crystal; symmetry; system; theory; remark; result
chalcopyrite GaAs₀.₅P₀.₅; -; H interstitial; r2SCAN with HSE06 band edges; -; "E_ZPL (electron capture, initial charge 0) 1.43 eV; Franck-Condon shift d_FC for capture of an electron by a center of charge 0 1.54 eV"
CaGeO₃ perovskite; No. 62; Ge-on-Ca antisite defect; r2SCAN with HSE06 band edges; further charges may be stable; "ZPL energy for hole capture by the 0 charge state 2.33 eV; structural relaxation energy after a defect of charge 0 captures a hole 1.39 eV; avg. phonon energy (h⁺ capture at q = 0) 41 meV; lower-bound Huang-Rhys factor for capture of a hole by the defect with charge 0 34.0; classical hole capture barrier from the configuration coordinate diagram (initial charge 0) 0.16 eV; luminescence band maximum for radiative capture of a hole by the defect with charge 0 0.94 eV"
Rb₄ThMo₄O₁₆; No. 15; substitutional N on the O site, Wyck. 8f, x/a = 0.06, y/b = 0.44, z/c = 0.37; r2SCAN with HSE06 band edges; further charges may be stable; "E_ZPL (electron capture, initial charge 0) 3.12 eV; Franck-Condon shift d_FC for capture of an electron by a center of charge 0 1.09 eV; average phonon energy for electron capture in charge state 0 69 meV; S (Huang–Rhys, lower bound) for e⁻ capture at q = 0 15.7; classical barrier for electron capture by multiphonon emission at a center of charge 0 0.95 eV; vertical emission energy for radiative electron capture by the 0 state 2.03 eV"
Pb₂(BO₃)Br; No. 150; O-on-Br antisite defect; r2SCAN with HSE06 band edges; -; "E_ZPL (electron capture, initial charge 0) 2.98 eV; Franck-Condon shift d_FC for capture of an electron by a center of charge 0 0.96 eV; vertical emission energy for radiative electron capture by the 0 state 2.02 eV; emission linewidth at 300 K for electron capture by the 0 charge state 0.57 eV"
Ba6Sc2Al4O15; P2/c; Mg on Al's site, site 4g at 0.25 0.25 0.05; r2SCAN with HSE06 band edges; further charges may be stable; "E_ZPL (electron capture, initial charge 0) 4.21 eV; Franck-Condon shift d_FC for capture of an electron by a center of charge 0 1.20 eV; average phonon energy for electron capture in charge state 0 52 meV; S (Huang–Rhys, lower bound) for e⁻ capture at q = 0 22.9; classical barrier for electron capture by multiphonon emission at a center of charge 0 1.89 eV; vertical emission energy for radiative electron capture by the 0 state 3.01 eV"
Dy(IO3)3; P21/c; O vacancy, site 4e at 0.22 0.21 0.82; r2SCAN with HSE06 band edges; further charges may be stable; "E_ZPL (electron capture, initial charge +1) 2.83 eV; Franck-Condon shift d_FC for capture of an electron by a center of charge +1 1.02 eV; average phonon energy for electron capture in charge state +1 52 meV; classical barrier for electron capture by multiphonon emission at a center of charge +1 0.80 eV; vertical emission energy for radiative electron capture by the +1 state 1.81 eV; emission linewidth at 300 K for electron capture by the +1 charge state 0.62 eV"
Ag₃BO₃; No. 167; missing B atom; r2SCAN with HSE06 band edges; -; "E_ZPL (electron capture, initial charge +1) 1.27 eV; Franck-Condon shift d_FC for capture of an electron by a center of charge +1 0.43 eV; average phonon energy for electron capture in charge state +1 65 meV; classical barrier for electron capture by multiphonon emission at a center of charge +1 0.42 eV; vertical emission energy for radiative electron capture by the +1 state 0.84 eV; emission linewidth at 300 K for electron capture by the +1 charge state 0.43 eV"
wolframite-type InVO₄; No. 13; substitutional Mo on the vanadium site; r2SCAN with HSE06 band edges; further charges may be stable; "ZPL energy for hole capture by the 0 charge state 2.71 eV; structural relaxation energy after a defect of charge 0 captures a hole 0.44 eV; avg. phonon energy (h⁺ capture at q = 0) 80 meV; lower-bound Huang-Rhys factor for capture of a hole by the defect with charge 0 5.6; classical hole capture barrier from the configuration coordinate diagram (initial charge 0) 2.89 eV; luminescence band maximum for radiative capture of a hole by the defect with charge 0 2.26 eV"
Ag₂MgGeO₄; No. 82; substitutional Li on the Mg site; r2SCAN with HSE06 band edges; further charges may be stable; "E_ZPL (electron capture, initial charge 0) 0.97 eV; Franck-Condon shift d_FC for capture of an electron by a center of charge 0 0.66 eV; average phonon energy for electron capture in charge state 0 57 meV; classical barrier for electron capture by multiphonon emission at a center of charge 0 0.03 eV"
ZnSb2O4; P42/mbc; interstitial Zn; r2SCAN with HSE06 band edges; further charges may be stable; "ZPL energy for hole capture by the 0 charge state 1.88 eV; structural relaxation energy after a defect of charge 0 captures a hole 0.64 eV; luminescence band maximum for radiative capture of a hole by the defect with charge 0 1.24 eV; FWHM at 300 K of the luminescence from hole capture by a centre of charge 0 0.46 eV"
rutile (TiO₂); -; missing O atom; r2SCAN with HSE06 band edges; further charges may be stable; "ZPL energy for hole capture by the +1 charge state 3.16 eV; structural relaxation energy after a defect of charge +1 captures a hole 0.65 eV; avg. phonon energy (h⁺ capture at q = +1) 81 meV; lower-bound Huang-Rhys factor for capture of a hole by the defect with charge +1 8.0; classical hole capture barrier from the configuration coordinate diagram (initial charge +1) 2.44 eV; luminescence band maximum for radiative capture of a hole by the defect with charge +1 2.52 eV"
Sr3ScP3; P21/c; S on P's site, site 4e at 0.38 0.08 0.66; r2SCAN+rVV10 with HSE06 band edges; further charges may be stable; "ZPL energy for hole capture by the 0 charge state 1.98 eV; structural relaxation energy after a defect of charge 0 captures a hole 0.20 eV; avg. phonon energy (h⁺ capture at q = 0) 32 meV; lower-bound Huang-Rhys factor for capture of a hole by the defect with charge 0 6.3; classical hole capture barrier from the configuration coordinate diagram (initial charge 0) 4.00 eV; luminescence band maximum for radiative capture of a hole by the defect with charge 0 1.79 eV"